First-principles data

Task: estimate the DFT (r2SCAN) result for AcVO4 in I4_1/amd.
Answer: unit-cell volume 392.2 Å³ and number of formula units Z 4

Q: What does DFT (PBEsol) give for PbAgBi in P6_3mc?
A: The unit-cell volume is 163.2 Å³ and the number of formula units Z is 2.

Task: estimate the DFT (PBE) result for GeSi3 in Pmma.
Answer: unit-cell volume 169.4 Å³, number of formula units Z 2 and volume per atom 21.17 Å³

Task: estimate the DFT (PBEsol) result for CuO in P63mc.
Answer: unit-cell volume 44.06 Å³ and number of formula units Z 2

Task: estimate the SevenNet-l3i5 (machine-learned potential) result for TaWMoP3 in P3m1.
Answer: unit-cell volume 90.82 Å³ and number of atoms in the cell 6

Task: estimate the DFT (r2SCAN) result for ZrMnPd2 in Fm-3m.
Answer: unit-cell volume (16 atoms) 271.0 Å³

Q: What does DFT (r2SCAN) give for CTGS (calcium tantalum gallium silicate)?
A: The unit-cell volume (Z = 1) is 283.1 Å³.

Task: estimate the DFT (LDA) result for WIrO4 in Cmmm.
Answer: unit-cell volume 128.2 Å³ and number of formula units Z 2

Q: What does HSE06+D3 give for BaSbI in P2_1/m?
A: The unit-cell volume is 430.8 Å³ and the number of formula units Z is 4.

Task: estimate the MACE-MPA-0 (machine-learned potential) result for MgZnCd4O6 in P3m1.
Answer: unit-cell volume 184.7 Å³, number of atoms in the cell 12 and volume per atom 15.39 Å³

Q: What does r2SCAN+SOC give for Pb4SSe3 in Pmmm?
A: The unit-cell volume (8 atoms) is 229.0 Å³.

Q: What does DFT (r2SCAN) give for cobalt distannide in I4/mcm?
A: The unit-cell volume (Z = 4) is 217.8 Å³ and the volume per atom is 18.15 Å³.

Q: What does SevenNet-l3i5 (machine-learned potential) give for EuCo2Sb2 in I4/mmm?
A: The unit-cell volume (Z = 2) is 205.0 Å³ and the volume per atom is 20.50 Å³.

Q: What does r2SCAN+SOC give for RuPtP in F-43m?
A: The unit-cell volume (12 atoms) is 172.7 Å³.

Task: estimate the r2SCAN+SOC result for KPt2P2 in I4/mmm.
Answer: unit-cell volume (Z = 2) 218.0 Å³

Task: estimate the DFT (PBEsol) result for Co4HfZrSi4 in C2/m.
Answer: unit-cell volume (20 atoms) 262.8 Å³